First-principles data

Ca2P2Se6 [R-3], at a temperature of 300 K by r2SCAN+rVV10 => median heat-carrier speed in the most thermally conductive direction 1.5 km s⁻¹, median heat-carrier lifetime in the most thermally conductive direction 11 ps
Pnma PbCl2(100) on F-43m BeTe(100) by r2SCAN+rVV10 => interfacial work of separation 0.744 J m⁻², minimum interfacial distance 1.95 Å, interfacial dipole energy -0.720 eV
lanthanum iridium silicide (LaIrSi) [P2_1/c] by DFT-r2SCAN => optical absorption per unit volume of a small spherical particle in water between 400 and 700 nm 12 μm²/μm³, optical absorption per unit volume of a small spherical particle in water between 700 and 1350 nm 5.3 μm²/μm³
Mg3PdAl3Ge2 [P-62m], (10-10) surface, 17.5 Å film by DFT-HSE06 (remark: doubtful: it includes the strain energy of another functional's geometry) => E_surf 0.95 J m⁻²
SrAl4O7 [C2/c] by DFT-HSE06 => theoretical band gap 5.55 eV; vs lab value: SrAl4O7 (C2/c): optical gap 5.11 eV (powder, doped with 15% Dy3+, combustion synthesis, UV absorption)
rubidium lanthanum cerium oxide (Rb2La2CeO6) [C2/m] by DFT-r2SCAN => m_e* (DOS) 42 m₀, CB effective density of states at room temperature 6.8e+21 cm⁻³, energy distance from the lowest conduction band to the next 0.20 eV, hole effective mass 4.0 m₀, hole density-of-states effective mass 7.2 m₀, hole effective density of states (Nv) at room temperature 4.8e+20 cm⁻³
SrTcO4I [C2/m] by r2SCAN+rVV10 => volume 23.2 Å3/atom
wurtzite-derived zinc silicon nitride by the RPA on the bulk modulus (on r2SCAN's orbitals) => random phase approximation (RPA) bulk modulus B 210 GPa
Ga3BN2P2 [P-4m2], constrained to the Al3BN2P2 lattice by DFT-r2SCAN => mean nearest-neighbor separation 1.964 Å, average distance from the Ga site to its first coordination shell 1.960 Å
Ti-Pd compound TiPd [Pmma], constrained to the TiAg lattice by DFT-r2SCAN => mean nearest-neighbor separation 2.793 Å, average Pd-site bond length (12 nearest neighbors) 2.888 Å
Lu-Mn compound LuMn2 [Cmcm] by DFT-r2SCAN => nearest-neighbour Mn–Mn distance 2.64 Å, shortest Lu–Mn distance 3.06 Å
Fe2AlGe [Pm-3m] by DFT-r2SCAN => interband contribution to ε_2 at 0.5 eV 47, interband contribution to ε_2 at 0.75 eV 31, interband contribution to ε_2 at 1 eV 26, interband contribution to ε_2 at 1.25 eV 25, interband contribution to ε_2 at 1.5 eV 24, interband contribution to ε_2 at 2 eV 20
L12 VRh3 by DFT-r2SCAN => shear modulus μ 170 GPa, elastic modulus 425 GPa, Poisson's ratio σ 0.25, calculated density 11.1 g cm⁻³, bulk modulus (K) 280 GPa, universal anisotropy factor A_U 0.36
hafnium zirconium silicide (HfZrSi2) [Amm2] by DFT-r2SCAN => Hf-5d N(E_F) per eV per Hf atom 0.34, Zr-4d N(E_F) per eV per Zr atom 0.39, Si-3p N(E_F) per eV per Si atom 0.058
Sr2La4Sb3N2 [I4/mmm] by r2SCAN+rVV10 => 11 component of the elastic stiffness tensor in Voigt notation 107 GPa, 12 component of the elastic stiffness tensor in Voigt notation 49.8 GPa, 13 component of the elastic stiffness tensor in Voigt notation 29.8 GPa, 33 component of the elastic stiffness tensor in Voigt notation 104 GPa, 44 component of the elastic stiffness tensor in Voigt notation 26.0 GPa, 66 component of the elastic stiffness tensor in Voigt notation 43.3 GPa
TlTa8W6Si14N35 [P-6] by DFT-r2SCAN => calculated density 7.71 g cm⁻³, energy above the lowest-energy combination of other phases 33 meV per atom, energy of cohesion 6.55 eV/atom, DOS at the Fermi level 0.01 per eV per atom
GaAsSSe3 [P1], constrained to the InAsSSe3 lattice by DFT-HSE06 => theoretical minimum vertical band gap 2.490 eV
strontium copper gold silicide (SrCuAuSi2) [I-4m2] by DFT-r2SCAN => ρλ along the worst axis 15.5 ×10⁻¹⁶ Ω m²
rutile-type IrO2(110) contact to stannite-type Cu2CdSnTe4(001) by r2SCAN+rVV10 with HSE06 band edges (remark: this method failed a lab check: a barrier's change between two metals on one substrate) => electron injection barrier 0.388 eV, hole injection barrier 0.124 eV
B3 beryllium sulfide, electron transport by r2SCAN with spin–orbit coupling => thermoelectric power (TEP) at room temperature with doping of 1e+18 per cubic centimetre -471 μV/K, thermoelectric power (TEP) at room temperature with doping of 1e+19 per cubic centimetre -276 μV/K, thermoelectric power (TEP) at room temperature with doping of 1e+20 per cubic centimetre -107 μV/K, thermoelectric power (TEP) at room temperature with doping of 1e+21 per cubic centimetre -27 μV/K
Zr-Mo-Zn compound Zr6MoZn [I4/mmm] by DFT-r2SCAN => formation energy -0.07 eV/atom
manganese titanium antimonide (MnTiSb2) [P-3m1] by AM05 (remark: doubtful: it includes the strain energy of another functional's geometry) => formation energy -0.19 eV/atom
tin scandium sulfide (Sn2Sc2S5) [P-3m1] by DFT (LDA) (remark: without LO-TO splitting) => highest Γ-point phonon frequency 338 1/cm
(100) Ag2CdSiTe4 surface [I-42m], 6.3 Å thick by MACE-MPA-0+D3(BJ) (machine-learned potential) => E_surf 0.42 J m⁻²
barium lanthanum zinc selenide (BaLa2ZnSe5) [I4/mcm], constrained to the BaLa2ZnS5 lattice by DFT-PBEsol (remark: doubtful) => average high-frequency dielectric constant 9.345, static refractive index n(0) averaged over directions 3.057
La-Rh-Sn compound La4RhSn [C2/c] by DFT-r2SCAN => shortest La–Rh distance 2.73 Å, shortest La–Sn distance 3.41 Å
Y9Fe4Ni2 [P-1], double counting: fixed, bands: r2scan, kelvin: 600 by r2SCAN+DMFT at 600 K with a fixed double counting, paramagnetic => charge gap of the paramagnetic DMFT solution 0.0 eV, largest dynamically screened local magnetic moment along a single axis in the paramagnetic phase (DMFT) 0.99 Bohr magnetons, largest single-axis instantaneous local moment from dynamical mean-field theory 2.03 Bohr magnetons
titanium lead boride (Ti3PbB) [Pm-3m] by DFT-r2SCAN => average DOS within approximately ±0.2 eV of the Fermi level 0.708 states/eV per atom
KBr3 [P-1] by DFT (LDA) => formation energy -1.27 eV/atom
monoclinic gallium oxide, Zr_Ga-Zn_Ga by DFT-HSE06 => association energy (Fermi level at the host's own trapped hole's level, positive = bound) -0.25 eV, association energy (E_F at midgap, positive = bound) 0.56 eV, association energy (E_F at the CBM, positive = bound) 0.56 eV, association energy (neutral pair from neutral constituents, positive = bound) 3.76 eV
Zr2SSeTe2 [P3m1], +0.8% strain applied along the [11-20] axis by HSE06+D3(BJ) => theoretical band gap 0.00 eV
BaAg2MgV2O8 [P-3], Mo_V by r2SCAN with HSE06 band edges => unpaired electron count at charge +1 0.00, unpaired electron count at charge 0 1, unpaired electron count at charge -1 0.00